Simulation summary

| Crystal | Space group | Case | Functional | ZPL energy for electron capture by the +1 charge state [eV] | Relaxation energy for electron capture in charge state +1 [eV] | ⟨ħω⟩ (e⁻ capture, initial q = +1) [meV] | Lower limit of the Huang-Rhys parameter for electron capture at q = +1 | Classical CC-diagram barrier to nonradiative electron trapping by a defect of charge +1 [eV] | Free-to-bound emission peak (radiative electron capture, initial q = +1) [eV] |
|---|---|---|---|---|---|---|---|---|---|
| C | Fd$\bar{3}$m, cubic | Mn$_\text{i}$ | DD-RSH-CAM | 3.45 | 0.35 | 44 | 8.0 | 6.91 | 3.10 |